{"formula": "La6CBi2N", "sg": "Fm-3m", "xc": "r2SCAN+rVV10", "modulus of rigidity (G) [GPa]": 40.5, "Young's modulus E [GPa]": 102, "Poisson ratio (ν)": 0.26, "theoretical density [g/cm^3]": 7.78, "inverse volume compressibility [GPa]": 72.3, "universal anisotropic index": 0.14}
{"formula": "ScAl3C3", "sg": "P63/mmc", "xc": "DFT (r2SCAN)", "dNN(Al–C) [angstrom]": 1.93, "dNN(Sc–C) [angstrom]": 2.42}
{"formula": "Nb2HfC3", "sg": "P-3m1", "xc": "DFT (r2SCAN)", "density of states at the Fermi level [per eV per atom]": 0.26}
{"formula": "HfBa2Te4", "sg": "P2_1/m", "case": "vanadium substituting for Hf, 1 out of 4", "xc": "DD-r2SCANH", "theoretical occupied-unoccupied gap [eV]": 1.822, "cell spin magnetic moment [μB]": 1, "maximum spin magnetic moment on a single atom [μB]": 1.422}
{"formula": "Ti2HgCaO6", "sg": "C2/c", "xc": "DFT (r2SCAN)", "E_hull [meV per atom]": 55, "energy of cohesion [eV per atom]": 5.65, "theoretical density [g/cm^3]": 4.99, "heat of formation with spin-orbit effects included [eV per atom]": -2.753}
{"formula": "Zr6O", "sg": "P222_1", "case": "(100)-oriented surface", "xc": "DFT (r2SCAN)", "work function φ [eV]": 3.5}
{"formula": "HoRbO2", "sg": "R-3m", "case": "T/K = 300", "xc": "DFT (r2SCAN)", "median speed of the phonons responsible for heat conduction along the hardest heat-flow direction [km/s]": 1.6, "median lifetime of the phonons responsible for heat conduction along the hardest heat-flow direction [ps]": 12}
{"formula": "C4H9As7", "sg": "P2_1/m", "xc": "optB88-vdW", "remark": "doubtful: it includes the strain energy of another functional's geometry", "E_f [eV per atom]": 0.3}
{"formula": "K2ZnCoF6", "sg": "P4/mmm", "xc": "r2SCAN+U", "E_hull [meV per atom]": 1, "theoretical density [g/cm^3]": 3.94}
{"formula": "In2SiS3", "sg": "P-1", "xc": "HSE06 with spin–orbit coupling", "undoped Seebeck coefficient α at 900 K (scattering rate ∝ DOS) [μV/K]": -220}
{"formula": "Pt2MnMg", "sg": "P4/mmm", "xc": "DFT (r2SCAN)", "imaginary dielectric function ε2 (interband only) at 3 eV": 11, "imaginary dielectric function ε2 (interband only) at 5 eV": 6.8}
{"formula": "MoTiMgO6", "sg": "P4_2nm", "xc": "DFT (r2SCAN)", "electron DOS effective mass [m₀]": 4.4, "effective density of states in the conduction band at room temperature [cm^-3]": 2.3e+20, "energy difference between the first and second conduction bands [eV]": 0.37, "mh* [m₀]": 2.1, "density of states effective mass of holes [m₀]": 2.2, "effective valence band density of states (300 K) [cm^-3]": 8.3e+19}
{"formula": "SrZrF6 (strontium hexafluorozirconate)", "sg": "Cmme", "case": "(201)-oriented surface, 2 F termination above 2 F and 2 F", "xc": "DFT (r2SCAN)", "outward displacement of the outermost F atoms relative to the slab centre [angstrom]": -0.02}
{"formula": "CaV4O20P4", "sg": "P-1", "xc": "r2SCAN+U", "spin splitting between the valence band edges [eV]": 1.42, "spin splitting between the conduction band edges [eV]": 0.38}
{"formula": "CoPbCa2Cl8", "sg": "P2/m", "xc": "hybrid DFT (HSE06)", "largest magnitude of the magnetisation integrated over one Co-centred atomic sphere [μB]": 2.71}
{"formula": "AlGaCu2S4", "sg": "I-4", "xc": "DFT (r2SCAN)", "elastic tensor component C16 [GPa]": 0.3}
{"formula": "wurtzite gallium arsenide", "case": "[0001]–[11-20] shear strain: +4.5%", "xc": "bond-order (force field)", "lowest zone-center optical phonon frequency (negative if imaginary) [1/cm]": 92.77}
{"formula": "rhombohedral TiF3", "sg": "R-3c", "xc": "DFT (r2SCAN)", "E_f [eV per atom]": -3.6, "measured": "formation enthalpy = -1435.5 kJ/mol (298.15 K)"}
{"formula": "VMoRu", "sg": "P4/nmm", "case": "99Ru Mössbauer spectrum", "xc": "DFT (r2SCAN)", "δ(Ru) relative to metallic Ru [mm/s]": -0.04, "Ru quadrupole interaction eQV_zz [mm/s]": -0.07, "electric field gradient Vzz at Ru [×10²¹ V/m²]": -0.94, "EFG asymmetry parameter η at the Ru site": 0.00}
{"formula": "m-zirconia", "case": "Ga_Zr-Al_Zr complex", "xc": "PBE0", "remark": "the host may rearrange around Al_Zr–Ga_Zr(+1)", "charge-state transition level (+1/0) referenced to the VBM [eV]": 0.91}
{"formula": "Bi2S3 (bismuth sulfide)", "sg": "C2/m", "xc": "r2SCAN with spin–orbit coupling", "remark": "The undoped crystal's own electrons and holes change the coefficient by 10 μV/K or more up to 10¹⁹ per cm³ at 600 K and up to 10²⁰ at 900 K, and the second set's often at heavier doping and lower temperature too. Those values, of which some even have their sign reversed, hang on the gap, and on giving electrons and holes the same relaxation time. r2SCAN usually makes a gap too narrow. HSE06 gives these bands a gap of 0.62 eV", "relaxation-time-normalized conductivity at room temperature (undoped, third-highest principal value) [×10¹⁸ per Ω m s]": 0.00053, "relaxation-time-normalized conductivity at 600 K (undoped, third-highest principal value) [×10¹⁸ per Ω m s]": 0.064, "relaxation-time-normalized conductivity at 900 K (undoped, third-highest principal value) [×10¹⁸ per Ω m s]": 0.36}
{"formula": "Zn4La2GeSi3", "sg": "P-4m2", "xc": "DFT (r2SCAN)", "bare intraband plasma frequency ħω_p [eV]": 4.67, "minimum unscreened plasma energy over polarizations [eV]": 1.84, "position of the lowest plasmon resonance [eV]": 14.25, "solar absorptance αs (opaque) [%]": 39, "visible light transmission (VLT) through a 10 nm film [%]": 17, "hyperbolic bandwidth [eV]": 0.08}
{"formula": "NiMn", "sg": "P4/mmm", "xc": "optB88-vdW", "local spin moment on Mn [μB]": 3.03, "local spin moment on Ni [μB]": 0.00, "measured": "NiMn (CuAu (L1_0) type, P4/mmm): ordered moment = 4 μB (for Mn, 77 K, neutron diffraction)"}
{"formula": "Cu2ZnSiS4 (copper zinc silicon sulfide)", "sg": "Pmn2_1", "case": "+0.75% strain applied along the [001] axis", "xc": "MACE-MPA-0 (machine-learned potential)", "strain energy Es [meV per atom]": 0.394, "uniaxial stress (tension positive) [GPa]": 0.910}